First-principles data

## orthorhombic N1 S3 Tb3 (space group Pnma)
r²SCAN results
conduction-band effective mass along b: 0.27 m_0
electron m* (∥ c): 0.89 m_0
effective mass of electrons along the crystallographic a axis: 1.2 m_0

## monoclinic Mg1 Se4 Sn2 (space group C2)
r²SCAN+rVV10 results
shear modulus: 8.4 GPa
E: 22.2 GPa
Poisson's ratio σ: 0.33
crystal density: 4.66 g cm⁻³
B: 17.7 GPa
A_U: 5.6

## tetragonal Co1 Fe1 Ga2 (space group I4/mmm)
r²SCAN results
largest local spin moment inside an integration sphere: 2.28 μB

## tetragonal In2 Ni1 Pd9 (space group P4/mmm), Pd-site Fe (site 3 of 4), substituted fraction x = 1/18
PBEsol results
substitution energy E_sub: 0.83 eV

## orthorhombic Cu3 Ni2 (space group Immm), (100) biaxial strain, ε = +2%
HSE06 results
remark: doubtful
strain energy per atom: 5.987 meV per atom
avg. in-plane stress (+ = tension): 3.993 GPa

## orthorhombic C1 Cr2 (space group Pbcn)
r²SCAN results
Cr–C nearest-neighbor distance: 1.99 angstrom

## orthorhombic ordered TiGa₁.₅Al₀.₅ (space group Cmmm)
r²SCAN results
450 nm reflectance: 50 %
550 nm reflectance: 54 %
633 nm reflectance: 52 %
650 nm reflectance: 52 %

## orthorhombic Au1 Na1 Sn1 (space group Pnma)
r²SCAN results
elastic stiffness C44: 30.2 GPa
elastic stiffness C55: 15.9 GPa
elastic stiffness C66: 15.1 GPa

## Pb3CuRu4O14 (space group R-3m)
r²SCAN results
remark: the magnetic order is undecided
maximum on-site magnetic moment: 1.02 μB
volume magnetization μ_0M: 0.13 T
modulus of the electron spin polarization P(E_F): 1 %

## Ti2Pt2InSb (space group I-42d), electrons
r²SCAN+SOC results
remark: The undoped crystal's own electrons and holes change the coefficient by 10 μV/K or more up to 10¹⁸ per cm³ at 600 K and up to 10¹⁹ at 900 K, and the second set's often at heavier doping and lower temperature too. Those values, of which some even have their sign reversed, hang on the gap, and on giving electrons and holes the same relaxation time
Seebeck coefficient (1e+18 cm⁻³ doping, 300 K): -610 μV/K
Seebeck coefficient (1e+19 cm⁻³ doping, 300 K): -415 μV/K
Seebeck coefficient (1e+20 cm⁻³ doping, 300 K): -240 μV/K
Seebeck coefficient (1e+21 cm⁻³ doping, 300 K): -108 μV/K

## FeRhAl2 (space group P4/mmm)
r²SCAN results
CIE L*: 79
CIELAB a*: 2
CIE 1976 b* coordinate: 14
metric chroma C*_ab: 14

## monoclinic Cs2 Se4 Sn1 (space group C2/m)
r²SCAN+rVV10 results
centroid of the occupied Se 4p PDOS (E_VBM = 0): -1.92 eV

## monoclinic C₁₅H₁₆N₂O (space group Cc)
HSE06 results
calculated bandgap: 4.03 eV

## Fm-3m Al(111) on P3121 Te(10-10), fit 2
r²SCAN+rVV10 with HSE06 band edges results
remark: this method failed a lab check: a barrier's change between two metals on one substrate
n-type SBH: 0.277 eV
p-type SBH: 0.135 eV

## monoclinic Au1 Cs1 O8 S2 (space group P2₁/c)
HSE06 results
calculated smallest valence-to-conduction band separation at the same k-point: 3.42 eV
bandgap calculated with spin–orbit coupling (SOC): 3.49 eV
calculated direct band gap with SOC: 3.49 eV

## SrAl2Te4 (space group I4/m)
r²SCAN+rVV10 results
effective mass of electrons in the (001) plane: 0.48 m_0
electron m* (∥ c): 0.32 m_0